First-principles data

In3Mg2Sr3 (Immm) was studied in r²SCAN, where its energy above the ground-state hull equals 103 meV/atom, its E_coh per atom equals 2.36 eV per atom, its D(E_F) equals 0.40 per eV per atom, its band-structure Sommerfeld coefficient γ_band equals 7.60 mJ/(mol K²) and its volumetric mass density equals 4.53 g/cm^3.
Within r²SCAN, BaMg7Ag5 (Imm2) is found to have an energy above the ground-state hull of 57 meV/atom, an E_coh per atom of 2.32 eV per atom, a D(E_F) of 0.45 per eV per atom, a band-structure Sommerfeld coefficient γ_band of 13.9 mJ/(mol K²) and a volumetric mass density of 4.99 g/cm^3.
ordered LaPd3Sb0.5P0.5 (Pmmn) was studied in r²SCAN, where its energy above the ground-state hull equals 68 meV/atom, its E_coh per atom equals 4.71 eV per atom, its D(E_F) equals 0.38 per eV per atom, its band-structure Sommerfeld coefficient γ_band equals 4.45 mJ/(mol K²), its volumetric mass density equals 8.58 g/cm^3 and its DFT+SOC formation energy equals -0.864 eV per atom.
Within r2SCAN+rVV10, CrBaC (P4/nmm) is found to have an energy above the ground-state hull of 111 meV/atom, an E_coh per atom of 4.53 eV per atom, a D(E_F) of 0.44 per eV per atom, a band-structure Sommerfeld coefficient γ_band of 3.09 mJ/(mol K²) and a volumetric mass density of 5.03 g/cm^3.
Within r2SCAN+U, Ag2NiCl6 (Pnnm) is found to have an energy above the ground-state hull of 41 meV/atom, a D(E_F) of 0.38 per eV per atom, a band-structure Sommerfeld coefficient γ_band of 8.10 mJ/(mol K²) and a volumetric mass density of 3.97 g/cm^3.
Experimentally, NbSe2 (P-6m2) has a density of 6.28 g/cm³ (layered hexagonal). Experimentally, NbSe2 (P63/mmc) has a Sommerfeld coefficient of 20.49 mJ/(mol K²). 4H-niobium diselenide (NbSe2) (P-6m2) was studied in r2SCAN+rVV10, where its energy above the ground-state hull equals 22 meV/atom, its E_coh per atom equals 5.05 eV per atom, its D(E_F) equals 0.59 per eV per atom, its band-structure Sommerfeld coefficient γ_band equals 4.17 mJ/(mol K²) and its volumetric mass density equals 6.27 g/cm^3.
Within r²SCAN, ZnTiZrHf (P4mm) is found to have an energy above the ground-state hull of 55 meV/atom, an E_coh per atom of 4.67 eV per atom, a D(E_F) of 0.95 per eV per atom, a band-structure Sommerfeld coefficient γ_band of 9.00 mJ/(mol K²), a volumetric mass density of 8.29 g/cm^3 and a DFT+SOC formation energy of -0.118 eV per atom.
GaNi2Ge (P21) was studied in r²SCAN, where its energy above the ground-state hull equals 61 meV/atom, its E_coh per atom equals 4.28 eV per atom, its D(E_F) equals 0.42 per eV per atom, its band-structure Sommerfeld coefficient γ_band equals 3.96 mJ/(mol K²) and its volumetric mass density equals 8.71 g/cm^3.
RhZrSc3 (C2/m) was studied in r²SCAN, where its energy above the ground-state hull equals 67 meV/atom, its E_coh per atom equals 5.03 eV per atom, its D(E_F) equals 0.94 per eV per atom, its band-structure Sommerfeld coefficient γ_band equals 11.10 mJ/(mol K²) and its volumetric mass density equals 5.19 g/cm^3.
Within r2SCAN+rVV10, MnGeAsO (P4/nmm) is found to have an energy above the ground-state hull of 471 meV/atom, an E_coh per atom of 3.89 eV per atom, a D(E_F) of 0.37 per eV per atom, a band-structure Sommerfeld coefficient γ_band of 3.48 mJ/(mol K²) and a volumetric mass density of 5.50 g/cm^3.
Within r2SCAN+rVV10, La6Sb3TeSe2 (C2/m) is found to have an energy above the ground-state hull of 17 meV/atom, an E_coh per atom of 5.31 eV per atom, a D(E_F) of 0.42 per eV per atom, a band-structure Sommerfeld coefficient γ_band of 12.0 mJ/(mol K²), a volumetric mass density of 6.34 g/cm^3 and a DFT+SOC formation energy of -1.835 eV per atom.
Within r²SCAN, NbWMn4 (F-43m) is found to have an energy above the ground-state hull of 104 meV/atom, an E_coh per atom of 4.47 eV per atom, a D(E_F) of 1.18 per eV per atom, a band-structure Sommerfeld coefficient γ_band of 16.74 mJ/(mol K²), a volumetric mass density of 9.77 g/cm^3 and a DFT+SOC formation energy of 0.082 eV per atom.
KCaCu2Cl6 (P-1) was studied in r2SCAN+U+rVV10, where its energy above the ground-state hull equals 94 meV/atom, its D(E_F) equals 0.78 per eV per atom, its band-structure Sommerfeld coefficient γ_band equals 18.3 mJ/(mol K²) and its volumetric mass density equals 2.54 g/cm^3.
YSc3Fe (Pm-3m) was studied in r²SCAN, where its energy above the ground-state hull equals 168 meV/atom, its E_coh per atom equals 4.06 eV per atom, its D(E_F) equals 1.01 per eV per atom, its band-structure Sommerfeld coefficient γ_band equals 11.85 mJ/(mol K²) and its volumetric mass density equals 3.85 g/cm^3.
Within r²SCAN, Zn4Cu7Pd (P-1) is found to have an energy above the ground-state hull of 51 meV/atom, an E_coh per atom of 3.22 eV per atom, a D(E_F) of 0.27 per eV per atom, a band-structure Sommerfeld coefficient γ_band of 7.8 mJ/(mol K²) and a volumetric mass density of 9.03 g/cm^3.
Within r²SCAN, Ru5CoV6 (Immm) is found to have an energy above the ground-state hull of 27 meV/atom, an E_coh per atom of 5.64 eV per atom, a D(E_F) of 0.93 per eV per atom, a band-structure Sommerfeld coefficient γ_band of 26.2 mJ/(mol K²) and a volumetric mass density of 9.10 g/cm^3.
Within r²SCAN, Cu5Pd (C2/m) is found to have an energy above the ground-state hull of 6 meV/atom, an E_coh per atom of 3.99 eV per atom, a D(E_F) of 0.30 per eV per atom, a band-structure Sommerfeld coefficient γ_band of 4.20 mJ/(mol K²) and a volumetric mass density of 9.72 g/cm^3.
Mo6ScS8 (R-3) was studied in r²SCAN, where its energy above the ground-state hull equals 29 meV/atom, its E_coh per atom equals 5.08 eV per atom, its D(E_F) equals 0.32 per eV per atom, its band-structure Sommerfeld coefficient γ_band equals 11.4 mJ/(mol K²) and its volumetric mass density equals 5.47 g/cm^3.
Pt6PdRh5 (Immm) was studied in r²SCAN, where its energy above the ground-state hull equals 12 meV/atom, its E_coh per atom equals 5.47 eV per atom, its D(E_F) equals 1.51 per eV per atom, its band-structure Sommerfeld coefficient γ_band equals 42.6 mJ/(mol K²), its volumetric mass density equals 16.87 g/cm^3 and its DFT+SOC formation energy equals -0.026 eV per atom.
ScHfCoZn (P4mm) was studied in r²SCAN, where its energy above the ground-state hull equals 60 meV/atom, its E_coh per atom equals 4.50 eV per atom, its D(E_F) equals 0.53 per eV per atom, its band-structure Sommerfeld coefficient γ_band equals 4.96 mJ/(mol K²), its volumetric mass density equals 8.49 g/cm^3 and its DFT+SOC formation energy equals -0.353 eV per atom.
Al2Ce3I2 (C2/m) was studied in r2SCAN+rVV10, where its energy above the ground-state hull equals 9 meV/atom, its E_coh per atom equals 4.24 eV per atom, its D(E_F) equals 0.55 per eV per atom, its band-structure Sommerfeld coefficient γ_band equals 9.17 mJ/(mol K²) and its volumetric mass density equals 5.50 g/cm^3.
Within r²SCAN, Rh5MnSc2B2 (P4/mbm) is found to have an energy above the ground-state hull of 0.0 meV/atom, an E_coh per atom of 5.94 eV per atom, a D(E_F) of 0.36 per eV per atom, a band-structure Sommerfeld coefficient γ_band of 8.4 mJ/(mol K²) and a volumetric mass density of 8.53 g/cm^3.
Within r2SCAN+rVV10, Ta2CrSe2S4 (R3m) is found to have an energy above the ground-state hull of 70 meV/atom, an E_coh per atom of 5.22 eV per atom, a D(E_F) of 0.39 per eV per atom, a band-structure Sommerfeld coefficient γ_band of 8.37 mJ/(mol K²), a volumetric mass density of 6.49 g/cm^3 and a DFT+SOC formation energy of -0.983 eV per atom.
Within r²SCAN, InMg23Ba6 (Fm-3m) is found to have an energy above the ground-state hull of 46 meV/atom, an E_coh per atom of 1.87 eV per atom, a D(E_F) of 0.57 per eV per atom, a band-structure Sommerfeld coefficient γ_band of 40.2 mJ/(mol K²) and a volumetric mass density of 2.74 g/cm^3.
Within r²SCAN, Fe4MnMo (F-43m) is found to have an energy above the ground-state hull of 83 meV/atom, an E_coh per atom of 4.50 eV per atom, a D(E_F) of 0.67 per eV per atom, a band-structure Sommerfeld coefficient γ_band of 9.54 mJ/(mol K²) and a volumetric mass density of 8.11 g/cm^3.
Within r²SCAN, Y6Cu2N (P21/c) is found to have an energy above the ground-state hull of 20 meV/atom, an E_coh per atom of 4.67 eV per atom, a D(E_F) of 0.88 per eV per atom, a band-structure Sommerfeld coefficient γ_band of 18.72 mJ/(mol K²) and a volumetric mass density of 5.24 g/cm^3.
Ti2NiRu (P4/mmm) was studied in r²SCAN, where its energy above the ground-state hull equals 54 meV/atom, its E_coh per atom equals 5.64 eV per atom, its D(E_F) equals 0.55 per eV per atom, its band-structure Sommerfeld coefficient γ_band equals 5.24 mJ/(mol K²) and its volumetric mass density equals 7.59 g/cm^3.
Within r²SCAN, Zr2MnLi3Se6 (C2/m) is found to have an energy above the ground-state hull of 25 meV/atom, an E_coh per atom of 4.30 eV per atom, a D(E_F) of 0.26 per eV per atom, a band-structure Sommerfeld coefficient γ_band of 7.3 mJ/(mol K²) and a volumetric mass density of 4.95 g/cm^3.
Li3Pd (Fm-3m) was studied in r²SCAN, where its energy above the ground-state hull equals 6 meV/atom, its E_coh per atom equals 2.47 eV per atom, its D(E_F) equals 0.25 per eV per atom, its band-structure Sommerfeld coefficient γ_band equals 2.36 mJ/(mol K²) and its volumetric mass density equals 3.65 g/cm^3.
HgMo6S8 (R-3) was studied in r²SCAN, where its energy above the ground-state hull equals 37 meV/atom, its E_coh per atom equals 4.60 eV per atom, its D(E_F) equals 0.55 per eV per atom, its band-structure Sommerfeld coefficient γ_band equals 19.4 mJ/(mol K²), its volumetric mass density equals 6.11 g/cm^3 and its DFT+SOC formation energy equals -0.744 eV per atom.
Within r²SCAN, Zn2La2Ca (P4/mbm) is found to have an energy above the ground-state hull of 46 meV/atom, an E_coh per atom of 2.80 eV per atom, a D(E_F) of 0.87 per eV per atom, a band-structure Sommerfeld coefficient γ_band of 10.25 mJ/(mol K²) and a volumetric mass density of 5.07 g/cm^3.
dititanium carbide (Ti2C) (P-3m1) was studied in r²SCAN, where its energy above the ground-state hull equals 53 meV/atom, its E_coh per atom equals 6.36 eV per atom, its D(E_F) equals 0.58 per eV per atom, its band-structure Sommerfeld coefficient γ_band equals 4.11 mJ/(mol K²) and its volumetric mass density equals 4.49 g/cm^3.